Simulation summary

CCdTi$_2$ MAX phase by DFT (r2SCAN) → density of states at the Fermi level 0.46 per eV per atom
Ba$_2$O$_5$Y$_2$ (space group C2/m), $\mathrm{Mg_{i}}$ center by a hydrogen-like model (on r2SCAN's band mass) (remark: a hydrogen-like estimate) → depth of the defect's deepest level from the nearer band edge 0.14 eV
Ga$_3$In$_2$Na$_5$O$_{10}$ (space group C2/m), $\mathrm{Va_{Na}}$ center by r2SCAN+rVV10, against HSE06's band edges → E$_A$ − E$_V$ 1.10 eV, depth of the defect's deepest level from the nearer band edge 1.10 eV
GdNb2O6 (space group P-1) by DFT (r2SCAN) → per-atom electron population of the occupied O(2p) states 4.9, occupied O 2p band center relative to the valence band maximum -5.78 eV